With HSE06+D3, we obtain for an isolated sheet of LuOBr (parallel bilayer, Br-on-O stacking) an electron affinity of 2.83 eV.
Calculations on the (100) surface of Cd4TeSe3 (space group Pmm2) (ending in Cd2TeSe over Cd2Se2, from the bulk band edges) with HSE06 hybrid DFT yield a surface electron affinity of 4.69 eV.
Calculations on the CaLaFe2O6(100) surface (space group Pmn2_1) (top layer CaLaO2, then 2 O, from the bulk band edges) with r2SCAN meta-GGA yield a surface electron affinity of 2.77 eV.
With HISS+SOC, we obtain for the ScBi3Se6(010) surface (space group P2_1/m) (film thickness 4.0 Å) a surface electron affinity of 4.56 eV.
Calculations on the Ge3C2(110) surface (space group Imm2) (film thickness 11.4 Å) with HSE06 hybrid DFT yield a surface electron affinity of 4.26 eV.
With HSE06 hybrid DFT, we obtain for the (010) surface of CaSn2Se3 (space group C2/m) (19.0 Å film) a surface electron affinity of 4.29 eV.
Calculations on the FeIn(BO3)2(2-1-16) surface (space group R-3) (top layer O, then B, O, O, O, FeIn and O, from the bulk band edges) with r2SCAN+U yield a surface electron affinity of 4.43 eV.
Calculations on the ilmenite-type NiMnO3(10-14) surface (top layer O, then 2 O, from the bulk band edges) with HSE06 hybrid DFT yield a surface electron affinity of 4.71 eV.
Calculations on the BiTe2(001) surface (space group C2/m) (top layer Te, then Bi, from the bulk band edges) with HSE06 hybrid DFT yield a surface electron affinity of 4.07 eV.
With r2SCAN+rVV10, we obtain for the Ag3BiTe3(10-11) surface (space group R-3) (top layer Te, then Ag, from the bulk band edges) a surface electron affinity of 4.16 eV.
With HSE06 hybrid DFT, we obtain for the (10-11) surface of SrAgP (space group P63/mmc) (ending in half a plane of Sr over Ag, from the bulk band edges) a surface electron affinity of 1.52 eV.
With r2SCAN meta-GGA, we obtain for the (010) surface of Rb3VO(CO3)(O2)2 (space group Cm) (ending in Rb over O, from the bulk band edges) a surface electron affinity of 1.41 eV.
With DFT (PBEsol), we obtain for a (100) slab of MnGe4Se5 (~9 Å thick) an electron affinity of 3.79 eV.
Calculations on the (102) surface of BaCdSbF (space group P4/nmm) (ending in CdF over Sb, from the bulk band edges) with HSE06 hybrid DFT yield a surface electron affinity of 2.84 eV.
With HSE06 hybrid DFT, we obtain for the X1 phase Y2SiO5(100) surface (top layer O, then YO, from the bulk band edges) a surface electron affinity of 0.41 eV.
Calculations on the (110) surface of BaSrTe2 (space group P4/mmm) (10.2 Å film) with DFT-LDA yield a surface electron affinity of 2.89 eV.